DFT results

| Crystal | Symmetry | Functional | Result |
|---|---|---|---|
| CaPdPb | Pnma | r²SCAN | elastic constant (C11) 79.2 GPa; elastic constant (C12) 37.3 GPa; elastic constant (C13) 50.4 GPa; elastic constant (C22) 108 GPa; elastic constant (C23) 70.1 GPa; elastic constant (C33) 102 GPa |
| LaTaO4 | C2/c | r²SCAN | elastic constant (C46) -2.6 GPa |